First-principles data

Compound; Symmetry; Functional; Remark; Result
La₀.₅₈Si₀.₂₄Hf₀.₁₈O₁.₇₁ glass; -; r2SCAN+rVV10; a learned potential made the glass; "mass density ρ_m 6.101 g/cm^3; elastic modulus 91.026 GPa; average cation coordination 6.211; average bond length d_avg 2.301 Å; energy of formation -3.611 eV atom⁻¹"
neodymium zinc germanide Nd₂Zn₁₅Ge₂; R3̄m; r2SCAN; -; "mass per unit volume 7.57 g/cm^3; formation energy with respect to competing phases 74 meV per atom; DOS at the Fermi level 0.23 per eV per atom"
Pt2TiO6; Pnma; r2SCAN+U; -; "mass per unit volume 8.49 g/cm^3; formation energy with respect to competing phases 64 meV per atom"
CuGa15S16; P3m1; HSE06+D3; -; mass per unit volume 4.05 g/cm^3
ordered Ga₂Si₀.₅Ge₀.₅Se; I4̄; r2SCAN; -; "mass per unit volume 4.759 g/cm^3; average nearest-neighbour interatomic distance 2.434 Å; a-axis lattice constant 5.704 Å; lattice parameter c 11.53 Å; average distance from Ge to its 4 nearest neighbors 2.417 Å; average distance from Si to its 4 nearest neighbors 2.387 Å"
intermetallic Ti₃Fe₄Ga; P4/mmm; r2SCAN; -; mass per unit volume 6.74 g/cm^3
intermetallic NiCu₃Ga₂; P3̄m1; r2SCAN; -; "mass per unit volume 8.564 g/cm^3; average nearest-neighbour interatomic distance 2.536 Å; a-axis lattice constant 2.666 Å; lattice parameter c 12.24 Å; Ga-site bond length averaged over the 12 nearest neighbours 2.630 Å"
YTh2GeSi4; Cmcm; HSE06; -; "mass per unit volume 7.36 g/cm^3; formation energy with respect to competing phases 10 meV per atom"
NaBa2La5Zn16Al8; P4/mmm; r2SCAN+rVV10; -; "mass per unit volume 5.37 g/cm^3; formation energy with respect to competing phases 18 meV per atom; E_coh per atom 3.01 eV atom⁻¹; DOS at the Fermi level 0.48 per eV per atom"
barium silver oxide BaAgO₂; P4/mmm; r2SCAN; -; "mass per unit volume 6.87 g/cm^3; formation energy with respect to competing phases -17 meV per atom; E_coh per atom 4.27 eV atom⁻¹; DOS at the Fermi level 0.15 per eV per atom"
magnesium cobalt germanide MgCoGe; P4/nmm; r2SCAN; -; "mass per unit volume 5.69 g/cm^3; formation energy with respect to competing phases -1 meV per atom; E_coh per atom 3.65 eV atom⁻¹; DOS at the Fermi level 0.41 per eV per atom"
intermetallic Fe₇Co; I4/mmm; r2SCAN; -; mass per unit volume 8.06 g/cm^3